Computed values

[r2SCAN] NiPtSi2 (No. 11), (001)-oriented surface, nonmagnetic calculation: surface energy σ = 1.57 J/m2